Simulation summary

| Compound | Space group | System | Theory | Remark | Heat of formation [eV atom⁻¹] |
|---|---|---|---|---|---|
| In$_{3}$Pt$_{2}$Mg | No. 26 | - | r2SCAN | - | -0.6 |
| WThB$_{4}$ | No. 65 | - | r2SCAN | - | -0.6 |
| AlAgFr$_{2}$I$_{6}$ | No. 225 | - | r2SCAN+rVV10 | - | -1.0 |
| Sc2PtAgAl4 | Amm2 | - | SevenNet-0 (machine-learned potential) | - | -0.7 |
| NbMnNiIr | Pmmm | - | r2SCAN | - | -0.4 |
| BaSrHgSb2 | Cmc21 | - | r2SCAN+D3(BJ) | doubtful: it includes the strain energy of another functional's geometry | -1.0 |
| Au$_{3}$NiLa$_{3}$ | No. 146 | ISPIN = 1 | r2SCAN+rVV10 | - | -0.7 |
| PdAsS | No. 198 | - | r2SCAN | - | -0.4 |